Calculated properties

Formula & Space group & Functional & Remark & Result \\
\hline
HfWTa$_2$Si$_4$ & Pm & DFT (LDA) & - & volume of the conventional unit cell 119.4 Å³; number of atoms in the cell 8 \\
ordered In$_{0.25}$Al$_{0.75}$Sb$_{0.75}$As$_{0.25}$ & P3m1 & CAM-B3LYP & - & unit cell volume (8 atoms) 230.4 Å³ \\
AlB2-type thorium disilicide & - & r2SCAN+rVV10 & - & unit cell volume 60.81 Å³; number of formula units Z 1; volume per atom 20.27 Å³ \\
LiAlSi$_2$N$_4$ & I$\bar{4}$ & PET-OMAD-S+D3(BJ) (machine-learned potential) & - & volume of the conventional unit cell (16 atoms) 151.5 Å³ \\
SnSi7 & Pmm2 & DFT (LDA) & - & volume of the unit cell (8 atoms) 167.7 Å³ \\
PdAu$_2$ & Cmcm & DFT (r2SCAN) & - & conventional cell volume (Z = 4) 199.7 Å³ \\
Ac$_2$Sn$_2$O$_7$ & Fd$\bar{3}$m & hybrid DFT (HSE06) & - & volume of the unit cell 1294 Å³; number of formula units Z 8; volume per atom 14.70 Å³ \\
TaNbFe & Fmmm & DFT (r2SCAN) & - & volume of the conventional unit cell 372.2 Å³; number of formula units Z 8 \\
PdFe$_3$CuNi$_2$ & P1 & EAM (force field) & - & volume of the unit cell (Z = 1) 84.20 Å³ \\
Rb2TeO2F4 & I4/m & DFT-PBEsol & doubtful: two programs disagree under PBEsol & unit cell volume (Z = 2) 345.3 Å³ \\
Ca$_3$PdAg$_2$ & P4/mmm & BLYP & - & conventional cell volume (6 atoms) 151.8 Å³ \\
Ta$_4$SiSe$_8$ & F$\bar{4}$3m & r2SCAN+SOC & - & unit cell volume 1125 Å³; number of atoms in the cell 52; volume per atom 21.64 Å³ \\
Ag$_2$MgGeS$_4$ & I$\bar{4}$ & DFT (r2SCAN) & - & cell volume 358.6 Å³; number of formula units Z 2 \\
Y$_4$In$_5$S$_{13}$ & Pbam & DFT (r2SCAN) & - & cell volume V (Z = 2) 980.3 Å³ \\
MoCo$_5$RhGa & Pmmm & SevenNet-l3i5 (machine-learned potential) & - & cell volume V (Z = 1) 97.21 Å³ \\
Au$_2$SnSb$_2$ & C2/m & optPBE-vdW & - & unit cell volume (Z = 2) 253.5 Å³; volume per atom 25.35 Å³ \\
Cr & Pm-3n & MEAM (force field) & - & unit cell volume 100.0 Å³; number of atoms in the cell 8 \\
Li$_2$SrAsP & I4mm & SCAN+rVV10 & - & volume of the unit cell (Z = 2) 191.7 Å³ \\
In$_3$PAs$_2$ & Imm2 & DFT (LDA) & - & conventional cell volume 318.9 Å³; number of atoms in the cell 12 \\
BaPt$_4$Al$_4$ & I4/m & DFT (r2SCAN) & - & unit cell volume 355.6 Å³; number of formula units Z 2 \\
K2PdBi2 & Cmcm & r2SCAN+rVV10 & - & conventional cell volume 666.6 Å³; number of atoms in the cell 20; volume per atom 33.33 Å³ \\
InGaP$_2$ & P3m1 & DFT (LDA) & - & unit cell volume 88.65 Å³; number of formula units Z 1; volume per atom 22.16 Å³ \\
FeCo$_2$O$_4$ & Imma & PBE+U & - & cell volume V (28 atoms) 288.7 Å³ \\
Cd$_2$BeO$_3$ & Cmc2$_1$ & hybrid DFT (HSE06) & - & cell volume 289.4 Å³; number of atoms in the cell 24 \\